Calculated properties

FeRh4Al5 (space group P4/mmm) by r2SCAN meta-GGA => shear elastic modulus 124 GPa, Young's modulus E 305 GPa, Poisson coefficient 0.23, density ρ 7.79 g/cm^3, K 190 GPa, universal anisotropy index (5G_V/G_R + K_V/K_R − 6) 0.03
tetragonal VRh2Ge (space group I4/mmm, #139) by r2SCAN meta-GGA => shear elastic modulus 89.9 GPa, Young's modulus E 238 GPa, Poisson coefficient 0.32, density ρ 10 g/cm^3, K 225 GPa, universal anisotropy index (5G_V/G_R + K_V/K_R − 6) 0.56
cubic Ga2La6ON (space group Fm-3m, #225) by r²SCAN+rVV10 => shear elastic modulus 43.5 GPa, Young's modulus E 109 GPa, Poisson coefficient 0.25, density ρ 6.60 g/cm^3, K 73.5 GPa, universal anisotropy index (5G_V/G_R + K_V/K_R − 6) 0.16
tetragonal Al2CuAgTe4 (space group I-4, #82) by r²SCAN+rVV10 => shear elastic modulus 21 GPa, Young's modulus E 57 GPa
orthorhombic Pt2Rh2Ru (space group Immm, #71) by r2SCAN meta-GGA => shear elastic modulus 142 GPa, Young's modulus E 366 GPa, Poisson coefficient 0.29, density ρ 16.2 g/cm^3, K 289 GPa, universal anisotropy index (5G_V/G_R + K_V/K_R − 6) 0.30
monoclinic Y6Se5 (space group C2/m, #12) by r²SCAN+rVV10 => shear elastic modulus 36.2 GPa, Young's modulus E 94.1 GPa, Poisson coefficient 0.30, density ρ 5.61 g/cm^3, K 78.3 GPa, universal anisotropy index (5G_V/G_R + K_V/K_R − 6) 1.2
ScMgB4 (space group Immm) by r2SCAN meta-GGA => shear elastic modulus 169 GPa, Young's modulus E 383 GPa, Poisson coefficient 0.14, density ρ 3.17 g/cm^3, K 173 GPa, universal anisotropy index (5G_V/G_R + K_V/K_R − 6) 0.40
BaZnGaF7 (space group P21/c) by r2SCAN meta-GGA => shear elastic modulus 27.3 GPa, Young's modulus E 72.1 GPa, Poisson coefficient 0.32, density ρ 5.14 g/cm^3, K 65.6 GPa, universal anisotropy index (5G_V/G_R + K_V/K_R − 6) 0.91
tetragonal GdLiCl4 (space group I41/a, #88) by r²SCAN+rVV10 => shear elastic modulus 11 GPa, Young's modulus E 32 GPa
tetragonal HgTl4Br6 (space group P4/mnc, #128) by r²SCAN+rVV10 => shear elastic modulus 10.5 GPa, Young's modulus E 27.2 GPa, Poisson coefficient 0.30, density ρ 7.29 g/cm^3, K 22.4 GPa, universal anisotropy index (5G_V/G_R + K_V/K_R − 6) 0.36
triclinic CaP15 (space group P-1, #2) by r²SCAN+rVV10 => shear elastic modulus 20.6 GPa, Young's modulus E 51.1 GPa, Poisson coefficient 0.24, density ρ 2.56 g/cm^3, K 25.3 GPa, universal anisotropy index (5G_V/G_R + K_V/K_R − 6) 4.2
triclinic AgTi4P6O24 (space group P-1, #2) by r2SCAN meta-GGA => shear elastic modulus 44.0 GPa, Young's modulus E 109 GPa, Poisson coefficient 0.24, density ρ 3.21 g/cm^3, K 67.7 GPa, universal anisotropy index (5G_V/G_R + K_V/K_R − 6) 1.2
triclinic AgMnP2O8 (space group P-1, #2) by r²SCAN+U => shear elastic modulus 36.1 GPa, Young's modulus E 79.6 GPa, Poisson coefficient 0.10, density ρ 3.88 g/cm^3, K 22.8 GPa, universal anisotropy index (5G_V/G_R + K_V/K_R − 6) 4.0
alpha-divanadium pentoxide (space group Pmmn, #59) by r²SCAN+rVV10 => shear elastic modulus 39.8 GPa, Young's modulus E 102 GPa, Poisson coefficient 0.28, density ρ 3.50 g/cm^3, K 47.4 GPa, universal anisotropy index (5G_V/G_R + K_V/K_R − 6) 2.9 [experimental value: density = 3.36 g/cm³ (orthorhombic), bulk modulus = 50 GPa]
chalcopyrite SnMgAs2 by r²SCAN+rVV10 => shear elastic modulus 25 GPa, Young's modulus E 64 GPa
tetragonal AlMnAg2Te4 (space group I-4, #82) by r²SCAN+rVV10 => shear elastic modulus 8.7 GPa, Young's modulus E 24.5 GPa, Poisson coefficient 0.41, density ρ 5.53 g/cm^3, K 47.4 GPa, universal anisotropy index (5G_V/G_R + K_V/K_R − 6) 1.2
CH4O7P2Pu (space group P-1) by r²SCAN+rVV10 => shear elastic modulus 32.3 GPa, Young's modulus E 82.0 GPa, Poisson coefficient 0.27, density ρ 4.50 g/cm^3, K 56.4 GPa, universal anisotropy index (5G_V/G_R + K_V/K_R − 6) 0.76
monoclinic Hf4Ca4O11 (space group Pm, #6) by r2SCAN meta-GGA => shear elastic modulus 90.4 GPa, Young's modulus E 225 GPa, Poisson coefficient 0.25, density ρ 6.86 g/cm^3, K 146 GPa, universal anisotropy index (5G_V/G_R + K_V/K_R − 6) 0.11
CaLaAl3O7 (space group P21) by r2SCAN meta-GGA => shear elastic modulus 55.9 GPa, Young's modulus E 145 GPa, Poisson coefficient 0.30, density ρ 3.93 g/cm^3, K 119 GPa, universal anisotropy index (5G_V/G_R + K_V/K_R − 6) 0.36
La3Ni2P2N3 (space group I4/mmm) by r2SCAN meta-GGA => shear elastic modulus 83.6 GPa, Young's modulus E 212 GPa, Poisson coefficient 0.27, density ρ 6.85 g/cm^3, K 151 GPa, universal anisotropy index (5G_V/G_R + K_V/K_R − 6) 0.08
orthorhombic GaNdBaO4 (space group P212121, #19) by r2SCAN meta-GGA => shear elastic modulus 55.1 GPa, Young's modulus E 142 GPa, Poisson coefficient 0.29, density ρ 6.66 g/cm^3, K 108 GPa, universal anisotropy index (5G_V/G_R + K_V/K_R − 6) 0.49
monoclinic Al8GaPd2 (space group C2/m, #12) by r2SCAN meta-GGA => shear elastic modulus 55.8 GPa, Young's modulus E 142 GPa, Poisson coefficient 0.27, density ρ 4.70 g/cm^3, K 103 GPa, universal anisotropy index (5G_V/G_R + K_V/K_R − 6) 0.26
cubic VTa3C4 (space group Pm-3m, #221) by GGA-PBEsol => shear elastic modulus 229 GPa, Young's modulus E 559 GPa
tetragonal PtIr2Zr (space group P4/mmm, #123) by r2SCAN meta-GGA => shear elastic modulus 164 GPa, Young's modulus E 411 GPa
CuB2O4 (space group I41/amd) by r²SCAN+U => shear elastic modulus 37 GPa, Young's modulus E 101 GPa
Sc2Pd3Sn (space group P-3m1) by r2SCAN meta-GGA => shear elastic modulus 38.0 GPa, Young's modulus E 104 GPa, Poisson coefficient 0.37, density ρ 8.29 g/cm^3, K 130 GPa, universal anisotropy index (5G_V/G_R + K_V/K_R − 6) 1.5
monoclinic sodium indium double tungstate (space group P2/c, #13) by r2SCAN meta-GGA => shear elastic modulus 45.8 GPa, Young's modulus E 118 GPa, Poisson coefficient 0.29, density ρ 7.10 g/cm^3, K 92.0 GPa, universal anisotropy index (5G_V/G_R + K_V/K_R − 6) 0.96 [experimental value: density = 7.13 g/cm³]
monoclinic PtNb2Te6 (space group C2/m, #12) by r²SCAN+D4 => shear elastic modulus 21 GPa, Young's modulus E 53 GPa
monoclinic YCBr (space group C2/m, #12) by r²SCAN+rVV10 => shear elastic modulus 18.4 GPa, Young's modulus E 46.7 GPa, Poisson coefficient 0.27, density ρ 4.67 g/cm^3, K 30.8 GPa, universal anisotropy index (5G_V/G_R + K_V/K_R − 6) 2.7
trigonal Sc9CsSe12 (space group P31m, #157) by r2SCAN meta-GGA => shear elastic modulus 17 GPa, Young's modulus E 42 GPa
BaCa3Al8 (space group R3m) by r2SCAN meta-GGA => shear elastic modulus 37.7 GPa, Young's modulus E 92.0 GPa, Poisson coefficient 0.22, density ρ 2.93 g/cm^3, K 54.4 GPa, universal anisotropy index (5G_V/G_R + K_V/K_R − 6) 0.02
monoclinic CuV (space group P21/m, #11) by r2SCAN meta-GGA => shear elastic modulus 55 GPa